Computed values

Y$_{3}$Mg$_{3}$Rh$_{2}$Ag [P$\bar{6}$2m] was studied in DFT (r2SCAN), where its elastic shear modulus equals 26.5 GPa, its elastic modulus (E) equals 71.2 GPa, its Poisson's ratio equals 0.35, its crystal density equals 5.63 g/cm³, its bulk modulus of elasticity equals 77.1 GPa and its A$_{U}$ equals 0.34.

Within DFT (r2SCAN), LiBa$_{2}$UO$_{4}$N [Cmme] is found to have a crystal density of 6.73 g/cm³, an energy above the convex hull of competing phases of 64 meV/atom and a cohesive energy per atom of 5.72 eV/atom.